| formula | space group | method | remark | result |
|---|---|---|---|---|
| a-ZrO2-La2O3-SiO2-HfO2 (29.9 mol% SiO2, 14.9 mol% La2O3 and 13.8 mol% HfO2, balance ZrO2) | - | r2SCAN+rVV10 | a learned potential made the glass; this method failed its lab check; its conductivities tend to be low | thermal conductivity at room temperature from Allen-Feldman theory 0.763 W/m·K; thermal diffusivity (300 K) 0.339 mm²/s |
| Zn4Pt3Pd | I4/mmm | DFT-r2SCAN | - | electric field gradient Vzz at Pd 7.24 ×10²¹ V/m²; EFG asymmetry parameter η at the Pd site 0.00; Pd NQCC (absolute value) 116 MHz; highest zero-field quadrupole resonance frequency of the Pd nuclei 34.7 MHz; electric field gradient Vzz at Zn -2.14 ×10²¹ V/m²; EFG asymmetry parameter η at the Zn site 0.49 |
| a-Ta0.8Hf0.2O2.4 | - | r2SCAN+rVV10 | a learned potential made the glass | gravimetric density 7.858 g cm⁻³; tensile modulus 99.331 GPa; cation coordination number (mean) 5.733; mean bond length 1.987 angstrom; formation energy E_f -3.139 eV/atom |
| NiAl(110) on NbC(001) (rock salt structure) | - | r2SCAN+rVV10 | - | work of separation 2.18 J/m2; work of adhesion Wad (at most 2γ_metal) 2.18 J/m2; wetting angle 85 °; interface distance d_int 1.94 angstrom |